InSe/BiOBr bilayer / r2SCAN+rVV10 with HSE06 band edges / conduction band offset (InSe relative to BiOBr): 0.774 eV
HfS₂/Mo₀.₇₅W₀.₂₅Se₂ bilayer / r2SCAN+rVV10 with HSE06 band edges / conduction band offset (HfS₂ relative to Mo₀.₇₅W₀.₂₅Se₂): -1.078 eV
MoTe₂/Sb₂Te₃ bilayer / r2SCAN+rVV10 with HSE06 band edges / conduction band offset (MoTe₂ relative to Sb₂Te₃): 0.726 eV
MoTeSe on HfSe2 / r2SCAN+rVV10 with HSE06 band edges / conduction band offset (MoTeSe relative to HfSe₂): 0.553 eV
PdSe₂/InSe bilayer / r2SCAN+rVV10 with HSE06 band edges / conduction band offset (PdSe₂ relative to InSe): 0.385 eV
MoTe₂/TiNBr bilayer / r2SCAN+rVV10 with HSE06 band edges (remark: unreliable, as it has next to no gap) / conduction band offset (MoTe₂ relative to TiNBr): 0.619 eV
HfS2 on ZrNCl / r2SCAN+rVV10 with HSE06 band edges / conduction band offset (HfS₂ relative to ZrNCl): -0.367 eV
YOBr/WSi₂N₄ bilayer / r2SCAN+rVV10 with HSE06 band edges / conduction band offset (YOBr relative to WSi₂N₄): 0.773 eV